Simulation summary

| crystal | symmetry | theory | remark | result |
|---|---|---|---|---|
| CoGaAlO4 | P4122 | r²SCAN+U | - | largest sphere-integrated spin magnetisation 2.51 Bohr magnetons; splitting between spin-up and spin-down bands averaged over the top 1 eV of filled states 0.007 eV; average spin splitting in the lowest 1 eV of unoccupied states 0.003 eV; min E(other magnetic orders) − min E(altermagnetic orders) 0.0 meV per magnetic atom |
| cubic Na$_{8}$TiAs$_{4}$ | Fd$\bar{3}$m | r2SCAN | - | energy offset between the first and second valence bands 0.00 eV |
| monoclinic CsNpV$_{2}$O$_{8}$ | C2/m | r2SCAN | - | mean atomic volume 20.1 Å3/atom |
| tetragonal Ca(AsF$_{6}$)$_{2}$ (calcium hexafluoroarsenate) | P$\bar{4}$m2 | r²SCAN+rVV10 | - | calculated E$_{g}$ 6.36 eV |
| orthorhombic Cu$_{2}$PbS$_{2}$Te | Imm2 | MACE-MPA-0 (machine-learned potential) | doubtful: it relaxed to a cell whose proportions differ from the given one's by over 8% | G$_{VRH}$ 8.01 GPa; Hill-averaged Young's modulus 22.78 GPa; Poisson's ratio from the Hill-averaged bulk and shear moduli 0.422; polycrystalline longitudinal elastic wave velocity v$_{l}$ 3.141 km/s; transverse wave speed c$_{T}$ in a polycrystalline solid 1.153 km/s; Debye temperature derived from elastic moduli 134.8 K |
| triclinic NaW$_{6}$CCl$_{18}$ | P1 | r²SCAN+U+rVV10 | - | mean atomic volume 24.1 Å3/atom |
| As2TeSe2 | C2/m | r²SCAN+rVV10 | - | energy above the convex hull 2 meV atom⁻¹; energy of cohesion 2.90 eV/atom; crystallographic density D$_{x}$ 5.55 g cm⁻³; formation energy with SOC -0.089 eV/atom |
| orthorhombic RbURuO$_{6}$ | Imma | r2SCAN | - | energy above the convex hull 25 meV atom⁻¹; energy of cohesion 5.53 eV/atom; crystallographic density D$_{x}$ 5.82 g cm⁻³; formation energy with SOC -2.279 eV/atom |